Calculated properties

Crystal & Symmetry & Functional & Interband contribution to ε_2 at 3 eV & Interband contribution to ε_2 at 5 eV \\
\hline
ZrTiNb4 & P2/m & DFT-r2SCAN & 16 & 15 \\